Calculated properties

ZnGa2O4 (Imma), (011) surface, ending in half a plane of Zn2Ga over O, from the bulk band edges; HSE06; surface electron affinity: 3.1 eV